With r2SCAN, we obtain for MoLiNF5 in P-1 a net moment of 0.00 μB per formula unit.